Calculated properties

tetragonal La₂MgSn₉ (space group #123) by r2SCAN → average QTAIM charge of La 1.34 e, average QTAIM charge of Mg 1.53 e, average QTAIM charge of Sn -0.47 e
trigonal KSr₂Nb₃O₉ (space group #164) by r2SCAN → average QTAIM charge of K 0.83 e, average QTAIM charge of Sr 1.64 e, average QTAIM charge of Nb 2.62 e, average QTAIM charge of O -1.33 e
hexagonal Zr₃Pt₂AuZn₃ (space group #189) by r2SCAN → average QTAIM charge of Zr 1.75 e, average QTAIM charge of Pt -1.96 e, average QTAIM charge of Au -1.36 e, average QTAIM charge of Zn 0.02 e
rhombohedral Zn₁₇Al₂ (space group #166) by r2SCAN → average QTAIM charge of Zn -0.08 e, average QTAIM charge of Al 0.65 e
tetragonal Mg₃Au₄In (space group #123) by r2SCAN → average QTAIM charge of Mg 1.63 e, average QTAIM charge of Au -1.37 e, average QTAIM charge of In 0.60 e
monoclinic La₂PtAg (space group #11) by r2SCAN → average QTAIM charge of La 1.42 e, average QTAIM charge of Pt -1.74 e, average QTAIM charge of Ag -1.11 e
Sm2Cu2In (space group P4/mbm) by r2SCAN → average QTAIM charge of Sm 1.38 e, average QTAIM charge of Cu -0.99 e, average QTAIM charge of In -0.77 e
Ce4Rh4Si3 (space group C2/c) by r2SCAN → average QTAIM charge of Ce 1.37 e, average QTAIM charge of Rh -1.16 e, average QTAIM charge of Si -0.29 e
Zr5Co4Ru (space group P4/mmm) by r2SCAN → average QTAIM charge of Zr 1.39 e, average QTAIM charge of Co -1.33 e, average QTAIM charge of Ru -1.63 e
monoclinic La₈RuIr₂Pd (space group #10) by r2SCAN → average QTAIM charge of La 1.08 e, average QTAIM charge of Ru -2.13 e, average QTAIM charge of Ir -2.28 e, average QTAIM charge of Pd -1.93 e
cubic TiRhGa₃ (space group #221) by r2SCAN → average QTAIM charge of Ti 1.27 e, average QTAIM charge of Rh -1.12 e, average QTAIM charge of Ga -0.05 e
GdPdAl (space group Pnma) by r2SCAN → average QTAIM charge of Gd 1.45 e, average QTAIM charge of Pd -2.35 e, average QTAIM charge of Al 0.90 e